Simulation summary

As2CsPZn4 (space group #123) was studied in DFT (r2SCAN), where its Zn–As nearest-neighbor distance equals 2.48 Å, its Zn–P nearest-neighbor distance equals 2.58 Å and its Cs–As nearest-neighbor distance equals 3.76 Å. Within DFT (r2SCAN), CsGeIn (space group #129) is found to have an interband contribution to ε_2 at 0.5 eV of 7.6, an interband contribution to ε_2 at 0.75 eV of 8.9, an interband contribution to ε_2 at 1 eV of 2.7, an interband contribution to ε_2 at 1.25 eV of 1.5, an interband contribution to ε_2 at 1.5 eV of 2.1 and an interband contribution to ε_2 at 2 eV of 24. Within r2SCAN+U, SrMnF4 (space group Cmcm) is found to have a heat of formation of -3.52 eV/atom. Within DFT (r2SCAN), MgTi2B6 (space group P6/mmm) is found to have a heat of formation of -0.76 eV/atom. Ni3OF5 (space group Pmn21) was studied in hybrid DFT (HSE06), where its theoretical band gap equals 2.77 eV. A N_{O} center in AlLa3O6 (space group #36) (4a (0, 0.45, 0.69)) was studied in hybrid DFT (HSE06) (remark: further charges may be stable), where its (+2/+3) level relative to the valence band maximum equals 1.34 eV, its (+2/+3) level's depth below the conduction band minimum equals 4.46 eV, its (+1/+2) level relative to the valence band maximum equals 1.69 eV, its (+1/+2) level's depth below the conduction band minimum equals 4.10 eV, its (0/+1) level relative to the valence band maximum equals 1.83 eV and its (0/+1) level's depth below the conduction band minimum equals 3.97 eV. La3Ni2Ru (space group P4/mmm) was studied in DFT (r2SCAN), where its ruthenium 4d occupation number per atom equals 7.4 and its occupied Ru 4d band centre relative to E_F equals -1.74 eV. Within hybrid DFT (HSE06), KNiVO4·H2O (space group #31) is found to have a theoretical lowest direct bandgap of 4.69 eV. Within r2SCAN+SOC, electrons in Ag2ZnSnTe4 (space group I-4) (remark: The undoped crystal's own electrons and holes change the coefficient by 10 μV/K or more up to 10¹⁸ per cm³ at 600 K and up to 10¹⁹ at 900 K, and the second set's often at heavier doping and lower temperature too. Those values hang on the gap, and on giving electrons and holes the same relaxation time. r2SCAN usually makes a gap too narrow. HSE06 gives these bands a gap of 0.69 eV) is found to have a thermoelectric power at 300 K and a carrier density of 1e+18 cm⁻³ of -183 μV/K, a thermoelectric power at 300 K and a carrier density of 1e+19 cm⁻³ of -126 μV/K and a thermoelectric power at 300 K and a carrier density of 1e+20 cm⁻³ of -64 μV/K. Within DFT (r2SCAN), Ag4BeF6 (space group #9) is found to have a heat of formation of -1.79 eV/atom. BiO6Ra2Ta (space group #148) was studied in r2SCAN shifted to the HSE06 gap+SOC, where its n(0) equals 2.25, its optical dielectric constant equals 5.04, its refractive index at 589 nm equals 2.34, its double refraction at long wavelengths equals 0.003, its Δn(589 nm) equals 0.002 and its Abbe value equals 15. Interstitial B in amorphous AlN was studied in hybrid DFT (HSE06) (remark: this method missed its lab check in oxides; a learned potential made the glass), where its std. dev. over sites, vertical level vs. VBM, +2 → +3 equals 0.39 eV and its std. dev. over sites, vertical level vs. VBM, +2 → +1 equals 0.31 eV.